Computed values

crystal; space group; case; method; remark; result
HgInNO; Pmc21; -; r2SCAN; -; lowest optical phonon at the zone centre (negative if imaginary) 38.12 cm⁻¹
V2Te; P4/nmm; -; vdW-DF3-opt1; -; lowest optical phonon at the zone centre (negative if imaginary) 30.15 cm⁻¹
CoMn3Ni4; P4/mmm; -; MACE-MPA-0 (machine-learned potential); not the ground state; lowest optical phonon at the zone centre (negative if imaginary) 82.91 cm⁻¹
ScCu2Ga3; P6/mmm; -; HSE06; -; lowest optical phonon at the zone centre (negative if imaginary) -37.94 cm⁻¹
Al3BN4; P-43m; under 6 GPa pressure; PBEsol; -; "lowest optical phonon at the zone centre (negative if imaginary) 331.9 cm⁻¹; mean electronic relative permittivity 4.851; long-wavelength refractive index (mean over directions) 2.203; birefringence (extraordinary less ordinary index) 0.000"
BaPt2As; I-42d; -; PBEsol; -; lowest optical phonon at the zone centre (negative if imaginary) 11.92 cm⁻¹
HgSnSe2; P4/mmm; -; PBEsol; -; lowest optical phonon at the zone centre (negative if imaginary) 31.65 cm⁻¹
HfZr2Al; P4/mmm; -; PBEsol; -; "lowest optical phonon at the zone centre (negative if imaginary) 144.8 cm⁻¹; resistivity from phonons at 300 K (in the basal plane) 29.96 μΩ cm; resistivity from phonons at 300 K (along c) 35.80 μΩ cm; electron-phonon coupling constant λ 0.394; electrons' mean free path at 300 K 4.853 nm"
ScLiGaAl; Pmmm; -; SevenNet-l3i5 (machine-learned potential); doubtful: it relaxed to a cell whose proportions differ from the given one's by over 8%; lowest optical phonon at the zone centre (negative if imaginary) 104.1 cm⁻¹
MgCaTe2; P4/mmm; -; PBEsol+D3(BJ); -; lowest optical phonon at the zone centre (negative if imaginary) 37.49 cm⁻¹
Ca2PdZn2; Immm; -; PET-OMat-S (machine-learned potential); -; lowest optical phonon at the zone centre (negative if imaginary) 61.77 cm⁻¹
LuAsO4; I41/a; in the LuVO4 lattice; PBEsol; -; "lowest optical phonon at the zone centre (negative if imaginary) 117.1 cm⁻¹; mean electronic relative permittivity 4.167; long-wavelength refractive index (mean over directions) 2.041; birefringence (extraordinary less ordinary index) -0.052"